crystal & symmetry & method & result \\
\hline
F6GdK2Rb & C2/m & DFT (r2SCAN) & mean net atomic charge of Rb from Bader analysis 0.91 e; mean net atomic charge of K from Bader analysis 0.90 e; mean net atomic charge of Gd from Bader analysis 2.30 e; mean net atomic charge of F from Bader analysis -0.84 e \\
Ag$_{3}$WO$_{3}$F$_{3}$ & #146 & DFT (r2SCAN) & mean net atomic charge of Ag from Bader analysis 0.78 e; mean net atomic charge of W from Bader analysis 3.10 e; mean net atomic charge of O from Bader analysis -1.06 e; mean net atomic charge of F from Bader analysis -0.76 e \\
BaBiBSe$_{4}$ & #12 & r2SCAN+rVV10 & mean net atomic charge of Ba from Bader analysis 1.50 e; mean net atomic charge of Bi from Bader analysis 1.09 e; mean net atomic charge of B from Bader analysis 1.09 e; mean net atomic charge of Se from Bader analysis -0.92 e \\
SnIr$_{2}$S$_{5}$ & #10 & r2SCAN+rVV10 & mean net atomic charge of Sn from Bader analysis 1.33 e; mean net atomic charge of Ir from Bader analysis 0.45 e; mean net atomic charge of S from Bader analysis -0.45 e \\
MoFeNiPt & #119 & DFT (r2SCAN) & mean net atomic charge of Mo from Bader analysis 0.77 e; mean net atomic charge of Fe from Bader analysis 0.40 e; mean net atomic charge of Ni from Bader analysis -0.10 e; mean net atomic charge of Pt from Bader analysis -1.08 e \\
Fe$_{2}$Pd$_{3}$Cu$_{3}$ & #71 & DFT (r2SCAN) & mean net atomic charge of Fe from Bader analysis 0.47 e; mean net atomic charge of Pd from Bader analysis -0.43 e; mean net atomic charge of Cu from Bader analysis 0.11 e \\
C$_{14}$H$_{9}$IN$_{2}$ & #2 & r2SCAN+rVV10 & mean net atomic charge of C from Bader analysis 0.13 e; mean net atomic charge of H from Bader analysis 0.08 e; mean net atomic charge of N from Bader analysis -1.29 e; mean net atomic charge of I from Bader analysis 0.13 e \\
ordered AgTe$_{1.5}$S$_{0.5}$ & #9 & r2SCAN+rVV10 & mean net atomic charge of Ag from Bader analysis 0.26 e; mean net atomic charge of Te from Bader analysis 0.05 e; mean net atomic charge of S from Bader analysis -0.69 e \\
Cs$_{2}$La$_{2}$PaSe$_{6}$ & #12 & r2SCAN+rVV10 & mean net atomic charge of Cs from Bader analysis 0.80 e; mean net atomic charge of La from Bader analysis 1.85 e; mean net atomic charge of Pa from Bader analysis 2.12 e; mean net atomic charge of Se from Bader analysis -1.24 e \\
Mo$_{2}$Fe$_{3}$Ni & #194 & DFT (r2SCAN) & mean net atomic charge of Mo from Bader analysis 0.40 e; mean net atomic charge of Fe from Bader analysis -0.08 e; mean net atomic charge of Ni from Bader analysis -0.56 e \\
Zr$_{8}$CuAl$_{2}$ & #123 & DFT (r2SCAN) & mean net atomic charge of Zr from Bader analysis 0.52 e; mean net atomic charge of Cu from Bader analysis -1.82 e; mean net atomic charge of Al from Bader analysis -1.15 e \\
Sr$_{2}$NiV$_{11}$O$_{22}$ & #6 & r2SCAN+U & mean net atomic charge of Sr from Bader analysis 1.66 e; mean net atomic charge of Ni from Bader analysis 1.33 e; mean net atomic charge of V from Bader analysis 2.06 e; mean net atomic charge of O from Bader analysis -1.24 e \\